Computed values

crystal & space group & theory & result \\
\hline
Na$_{2}$HF$_{4}$ & P2/m, no. 10 & HSE06 hybrid DFT & largest unsigned sphere-projected magnetic moment among fluorine sites 0.48 Bohr magnetons \\
La$_{2}$FeAlO$_{6}$ (lanthanum iron aluminum oxide) & R$\bar{3}$, no. 148 & HSE06 hybrid DFT & largest unsigned sphere-projected magnetic moment among iron sites 4.03 Bohr magnetons; largest unsigned sphere-projected magnetic moment among oxygen sites 0.10 Bohr magnetons \\
K$_{2}$AgSnCl$_{8}$ (potassium silver tin chloride) & P$\bar{1}$, no. 2 & HSE06 hybrid DFT & largest unsigned sphere-projected magnetic moment among silver sites 0.41 Bohr magnetons; largest unsigned sphere-projected magnetic moment among chlorine sites 0.13 Bohr magnetons \\
SnCeOSe$_{2}$ & P4/nmm, no. 129 & HSE06 hybrid DFT & largest unsigned sphere-projected magnetic moment among cerium sites 0.76 Bohr magnetons \\
VCrO$_{2}$Br$_{2}$ & Pmm2, no. 25 & HSE06 hybrid DFT & largest unsigned sphere-projected magnetic moment among chromium sites 2.49 Bohr magnetons; largest unsigned sphere-projected magnetic moment among vanadium sites 1.54 Bohr magnetons \\
ThPa2O6 & P-3m1 & HSE06 hybrid DFT & largest unsigned sphere-projected magnetic moment among protactinium sites 0.79 Bohr magnetons \\
Ag5Cl8 & C2/m & HSE06 hybrid DFT & largest unsigned sphere-projected magnetic moment among silver sites 0.39 Bohr magnetons; largest unsigned sphere-projected magnetic moment among chlorine sites 0.25 Bohr magnetons \\
FeCu$_{7}$La$_{6}$Sr$_{2}$O$_{20}$ & Pm, no. 6 & HSE06 hybrid DFT & largest unsigned sphere-projected magnetic moment among iron sites 3.90 Bohr magnetons; largest unsigned sphere-projected magnetic moment among copper sites 0.97 Bohr magnetons \\
MgBa$_{4}$SbO$_{8}$ & Cmmm, no. 65 & HSE06 hybrid DFT & largest unsigned sphere-projected magnetic moment among oxygen sites 0.44 Bohr magnetons \\
CuRh$_{2}$F$_{11}$ (copper rhodium fluoride) & Iba2, no. 45 & HSE06 hybrid DFT & largest unsigned sphere-projected magnetic moment among copper sites 0.83 Bohr magnetons; largest unsigned sphere-projected magnetic moment among rhodium sites 0.79 Bohr magnetons; largest unsigned sphere-projected magnetic moment among fluorine sites 0.16 Bohr magnetons \\
Na$_{4}$Sc$_{3}$CrO$_{8}$ (sodium scandium chromium oxide) & R$\bar{3}$m, no. 166 & HSE06 hybrid DFT & largest unsigned sphere-projected magnetic moment among chromium sites 2.53 Bohr magnetons \\
NiP$_{2}$O$_{7}$ & P$\bar{1}$, no. 2 & HSE06 hybrid DFT & largest unsigned sphere-projected magnetic moment among nickel sites 1.86 Bohr magnetons; largest unsigned sphere-projected magnetic moment among oxygen sites 0.53 Bohr magnetons \\